Formula & Space group & System & Theory & Result \\
\hline
Ta$_{2}$Mo$_{2}$O$_{11}$ & R-3m & Tc substitutional on Mo & the study of a defect in HSE06 (with r²SCAN+rVV10's lattice and size correction) & HSE06 acceptor ionisation energy of the defect, measured from the top of the valence band 3.15 eV; HSE06 depth of the defect's deepest level from the nearer band edge 1.01 eV; dopant donor ionisation energy from the conduction-band edge calculated with HSE06 1.01 eV \\
rutile tin dioxide & P4$_{2}$/mnm & N substitutional on O & the study of a defect in HSE06 (with r²SCAN's lattice and size correction) & HSE06 acceptor ionisation energy of the defect, measured from the top of the valence band 2.50 eV; HSE06 depth of the defect's deepest level from the nearer band edge 0.34 eV \\